First-principles data

anisotropic Eliashberg theory in r2SCAN predicts that HfSb (Cmcm) has a superconducting temperature by anisotropic Eliashberg theory in r2SCAN of 0.3 K.